First-principles data

W₃Ta (No. 166) by EAM (force field) (remark: doubtful: it relaxed to a cell whose proportions differ from the given one's by over 8%) -> volume of the conventional unit cell (hexagonal axes, 36 atoms) 632.1 Å³
Ca2LaZn (C2/m) by r2SCAN+rVV10 -> volume of the conventional unit cell 528.8 Å³, number of atoms in the cell 16